First-principles data

compound, space group, system, theory, remark, result
HfCo2Ni, P4/mmm, -, DFT-r2SCAN, -, total magnetic moment per atom 0.5 μ_B/atom
NaPdPS4, I4/mcm, holes, HSE06 + SOC, -, peak thermoelectric power factor per relaxation time at 300 K 4.9 ×10¹⁰ W/(m K² s); peak thermoelectric power factor per relaxation time at 600 K 15 ×10¹⁰ W/(m K² s); peak thermoelectric power factor per relaxation time at 900 K 25 ×10¹⁰ W/(m K² s)
Fe₂Ge, "P3̄m1, #164", -, DFT-r2SCAN, -, elastic modulus c11 250 GPa; elastic modulus c12 128 GPa; elastic modulus c13 63.8 GPa; elastic modulus c33 270 GPa; elastic modulus c44 8.0 GPa; elastic modulus c14 -15.0 GPa
marshite (copper(I) iodide), -, -, "PBEsol, with HSE06's band energies", -, "share of electron resistivity from LA and TA phonon scattering (nearest 5%) 0.00 %; electron transport relaxation time τe 62 fs; μe (best axis, full e–ph matrix elements) 520 cm²/(V s); thermopower magnitude at an electron density of 10¹⁸ cm⁻³ from the same model 270 μV/K; m*_DOS (electrons, HSE06 bands) 0.20 m_0; percentage of hole resistivity due to acoustic phonon scattering (rounded to the nearest 5%) 5 %"
Cr₄MnSe₈Zn, "F4̄3m, #216", -, r²SCAN and HSE06, -, wavenumber of the most intense infrared band 263 1/cm; infrared intensity IIR of the strongest IR-active phonon 1736 km/mol; total integrated IR intensity 2192 km/mol; highest polar longitudinal optical phonon frequency 292 1/cm
a-In₀.₅Al₀.₂₇Sn₀.₂₃O₁.₆₁, -, -, r²SCAN+rVV10, a learned potential made the glass, "cv (harmonic, 100 K) 0.169 J/g·K; cv (harmonic, 150 K) 0.254 J/g·K; cv (harmonic, 200 K) 0.322 J/g·K; cv (harmonic, 250 K) 0.373 J/g·K; cv (harmonic, 300 K) 0.412 J/g·K; cv (harmonic, 400 K) 0.462 J/g·K"
B₁₄Ba₄O₃₁Pb₂Zn₄, "P1, #1", -, DFT-r2SCAN, -, distance to the convex hull 0.0 meV/atom; E_coh 6.08 eV per atom; density 4.56 g/cm^3; formation energy E_f calculated with spin–orbit coupling (SOC) -2.534 eV per atom
F₃N₂Pd, "C2/m, #12", -, r²SCAN+rVV10, -, elastic modulus c46 -3.5 GPa
GeRu₂Si, "P2₁, #4", temperature: 300, "Boltzmann equation in PET-MAD, on a structure that the potential relaxed and DFT didn't", -, "off-diagonal share of the lattice thermal conductivity at 300 K in an MLIP-based BTE calculation 2.00 %; 4-phonon scattering normalised by total scattering for heat-transporting modes at 300 K (phonon Boltzmann equation, MLFF) 8.0 %; Λ50 at 300 K (phonon BTE, MLIP) 32.8 nm; 300 K lattice thermal conductivity (LTC) along a from the Peierls–Boltzmann equation using a machine-learned potential 6.43 W/mK; κL along b at 300 K (BTE, MLIP) 6.72 W/mK; c-axis κ_lat at 300 K from Boltzmann transport with a machine-learned force field 6.52 W/mK"
amorphous silicon tantalum oxynitride (Si₀.₈₆Ta₀.₁₄O₁.₈₆N₀.₁₄), -, -, a learned potential, -, density 2.954 g/cm^3; number density n 65.702 atoms/nm³; mean cation coordination number 4.126
CsNa2CuS2, I4/mmm, -, r²SCAN+rVV10, -, Cu–S nearest-neighbor distance 2.10 Å; Na–S nearest-neighbor distance 2.77 Å; Cs–Cu nearest-neighbor distance 3.47 Å
tungsten trioxide (WO₃), "Pbcn, #60", "N_O defect, 8d (0.22, 0.49, 0.01), at the defect's most favourable chemical potentials", r²SCAN with HSE06 band edges, -, "formation energy (charge +1, Fermi level at VBM) 1.74 eV; formation energy (charge 0, Fermi level at VBM) 3.56 eV; formation energy (charge -1, Fermi level at VBM) 5.02 eV"
Al₉Nb₃Ti₄, "P4/mmm, #123", -, DFT-r2SCAN, -, hyperbolic bandwidth 0.00 eV; avg. Im ε_inter for λ from 800 to 2500 nm 46
La4AgAl3, P4/mmm, -, DFT-r2SCAN, -, PDOS(EF) of lanthanum 5d orbitals per eV per atom of La 0.66; PDOS(EF) of lanthanum 4f orbitals per eV per atom of La 0.074; PDOS(EF) of silver 4d orbitals per eV per atom of Ag 0.051; PDOS(EF) of aluminum 3p orbitals per eV per atom of Al 0.33
MoF5, Pbcm, -, r²SCAN+U+rVV10, -, hole effective mass along the c axis 6.3 m_0
C₁₀H₆Cl₂N₂O₂, "P2₁/c, #14", -, r²SCAN+rVV10, -, Vzz(O) 13.7 ×10²¹ V/m²; ηQ(O) 0.27; O quadrupolar coupling constant CQ (absolute value) 8.48 MHz; highest nuclear quadrupole resonance frequency of oxygen 2.51 MHz; Vzz(N) -7.77 ×10²¹ V/m²; ηQ(N) 0.04
P63/mmc Cr2AlC(0001) on I4/mmm Rb2HgO2(110), -, -, r²SCAN+rVV10, this method failed a lab check: work of separation, ideal work of separation 2.57 J/m2
lead telluride (PbTe), "P6₃/mmc, #194", conduction electrons, r²SCAN + SOC, "The undoped crystal's own electrons and holes change the coefficient by 10 μV/K or more up to 10¹⁹ per cm³ at 300 K, up to 10²⁰ at 600 K and up to 10²⁰ at 900 K, and the second set's often at heavier doping and lower temperature too. Those values, of which some even have their sign reversed, hang on the overlap, and on giving electrons and holes the same relaxation time. r2SCAN can close a real gap. HSE06 gives these bands no gap", peak thermoelectric power factor per relaxation time at 600 K 18 ×10¹⁰ W/(m K² s); peak thermoelectric power factor per relaxation time at 900 K 40 ×10¹⁰ W/(m K² s)
Ga₅Ir₄Rh, "P4/mmm, #123", -, DFT-r2SCAN, -, formation energy per atom -0.5 eV per atom
Co8NiAg, P3m1, +1% biaxial strain in the (11-20) plane, DFT-r2SCAN, -, electronic DOS in a window of about ±0.2 eV centered on the Fermi energy 0.612 states/eV per atom; spin polarization near the Fermi level -58.05 %; largest local spin magnetic moment μ_spin 1.866 μ_B
calcium tantalum oxynitride (CaTaO₂N), "Pmc2₁, #26", -, PBE0, -, formation energy per atom -2.5 eV per atom
CaMn2P2, I4/mmm, spins ferromagnetic, DFT-r2SCAN, -, total magnetic moment per atom 1.0 μ_B/atom
bismuth ferrite (BiFeO₃), "C2/c, #15", -, r²SCAN+U, -, elastic modulus c46 -6.9 GPa
K2Cu2ThS4, C2/m, -, r²SCAN + SOC, -, spin-orbit-induced spin splitting in the valence band 0.00 meV; α (VB spin splitting) 0.00 eV Å; spin splitting of the conduction band 0.00 meV; conduction band spin splitting parameter αc 0.00 eV Å
orthorhombic AgCl₂Cs, -, "V_Ag defect, optimal growth conditions for forming the defect", r²SCAN+rVV10 with HSE06 band edges, further charges may be stable, "formation energy (charge 0, Fermi level at VBM) 0.64 eV; formation energy (charge -1, Fermi level at VBM) 1.73 eV"
C7H8O3, P-1, -, r²SCAN+rVV10, -, electron effective mass m* 12.00 m_0
Rh₂Si/zinc sulfide (110), -, -, DFT-r2SCAN, -, interface energy per unit area 1.32 J/m2
HfMoO₆V₂, "R3, #146", -, r²SCAN+U, -, distance to the convex hull 65 meV/atom; density 6.88 g/cm^3; formation energy E_f calculated with spin–orbit coupling (SOC) -2.683 eV per atom
Au₂O₃SSe₃, "P1, #1", -, r²SCAN+rVV10, -, formation energy per atom -0.6 eV per atom
LaO₈Ta₂Y, "P2, #3", "(1,1) superlattice", DFT-r2SCAN, -, directionally averaged hole effective mass (harmonic mean) 2.135 m_0
O₄SbSc, "Cmmm, #65", for T = 600 K, DFT-r2SCAN, -, frequency at 50% cumulative lattice thermal conductivity 110 1/cm; frequency at 90% cumulative lattice thermal conductivity 318 1/cm
thallium(I) phosphate (Tl₃PO₄), "P6₃, #173", -, DFT-r2SCAN, -, Vzz(Tl) -14.5 ×10²¹ V/m²; ηQ(Tl) 0.11; Vzz(P) 0.93 ×10²¹ V/m²; ηQ(P) 0.00